DFT results

[r²SCAN+rVV10] amorphous Hf39Al36Ti25 oxide (remark: a learned potential made the glass; this method failed its lab check; its conductivities tend to be low): Allen-Feldman thermal conductivity at 100 K = 0.404 W/mK, Allen-Feldman thermal conductivity at 150 K = 0.608 W/mK, Allen-Feldman thermal conductivity at 200 K = 0.770 W/mK, Allen-Feldman thermal conductivity at 250 K = 0.891 W/mK, Allen-Feldman thermal conductivity at 400 K = 1.10 W/mK, Allen-Feldman thermal conductivity at 500 K = 1.16 W/mK
[r2SCAN] CrTe (P4₂/mmc, no. 131), (102) slab (remark: may be polar): surface energy γ = 0.42 J m-2
[HSE06 + SOC] Ag₄CdGe₂S₇ (Cc, no. 9), electrons: thermoelectric power at 300 K and a carrier density of 1e+18 cm⁻³ = -286 μV K⁻¹, thermoelectric power at 300 K and a carrier density of 1e+19 cm⁻³ = -116 μV K⁻¹, thermoelectric power at 300 K and a carrier density of 1e+20 cm⁻³ = -31 μV K⁻¹
[HSE06 + SOC] orthorhombic ZnSb (Pbca, no. 61), holes: thermoelectric power at 300 K and a carrier density of 1e+18 cm⁻³ = 368 μV K⁻¹, thermoelectric power at 300 K and a carrier density of 1e+19 cm⁻³ = 179 μV K⁻¹, thermoelectric power at 300 K and a carrier density of 1e+20 cm⁻³ = 54 μV K⁻¹
[r²SCAN+rVV10] MoS1.485Te0.515 (R3m), random alloy: average first-neighbour Mo–S interatomic distance = 2.41 angstrom, average first-neighbour Mo–Te interatomic distance = 2.71 angstrom
[r2SCAN] Ca3Pa2PuN6 (C2/m): ΔHf = -1.62 eV per atom
[r²SCAN+rVV10] Pb₂PaBr₈ (C2/m, no. 12): occupation n_6s per Pb atom = 2.0, occupied Pb 6s band center relative to the valence band maximum = -8.28 eV, occupation n_6p per Pb atom = 1.3, occupation n_6d per Pa atom = 2.2, occupation n_5f per Pa atom = 1.8, occupied Pa 5f band center relative to the valence band maximum = -1.26 eV
[r²SCAN+D3(BJ)-ATM] In₃Se₂S (P3m1, no. 156), neutral missing Se atom (site 1 of 4), 48-site supercell, all Δμ = 0 relative to the elemental phases: formation energy E_f = 2.65 eV
[OFR2] Ni₃Sb (Pm3̄m, no. 221): calculated bandgap = 0.00 eV
[r²SCAN + SOC] UB₂O₆ (C2/c, no. 15), holes (remark: The holes are so heavy that they may hop rather than move in bands, which the calculation assumes): max. power factor/τ (T = 300 K) = 7.8 ×10¹⁰ W/(m K² s), max. power factor/τ (T = 600 K) = 15 ×10¹⁰ W/(m K² s), max. power factor/τ (T = 900 K) = 18 ×10¹⁰ W/(m K² s)
[r²SCAN+rVV10] LaAuS₂ (P2₁/m, no. 11): elastic modulus c11 = 74.8 GPa, elastic modulus c12 = 29.6 GPa, elastic modulus c13 = 26.8 GPa, elastic modulus c22 = 108 GPa, elastic modulus c23 = 35.5 GPa, elastic modulus c33 = 42.9 GPa
[HSE06] delafossite PdCoO₂, substitutional Hf impurity at the Co site, 1/7 substitution: substitution energy = -4.31 eV
[r2SCAN] HfZr₂Fe₂Pd₂As₄ (Pm, no. 6): total magnetic moment per atom = 0.38 μB/atom
[r2SCAN] V₆MnCo (Cmmm, no. 65), P4/mmm configuration: lattice parameter a = 5.807 angstrom, unit-cell edge length b = 5.809 angstrom, unit cell dimension c = 5.802 angstrom, ρ_calc = 7.119 g cm⁻³, average nearest-neighbour interatomic distance = 2.509 angstrom
[r²SCAN with HSE06 band edges] Rh3Cr on amorphous Al2O3 (remark: a learned potential made the glass; doubtful): Schottky barrier Φp = 3.668 eV
[r²SCAN shifted to the HSE06 gap] Rb₂HfSi₂O₇ (P2₁/m, no. 11): long-wavelength refractive index = 1.69, electronic contribution to the dielectric constant = 2.85, index of refraction n for 589 nm light = 1.70, long-wavelength Δn = 0.037, birefringence Δn at 589 nm = 0.040, constringence = 61